Computed values

According to r2SCAN meta-GGA, tetragonal Y₃Ga₁₂Al in P4/mmm has a unit cell volume (16 atoms) of 299.8 Å³.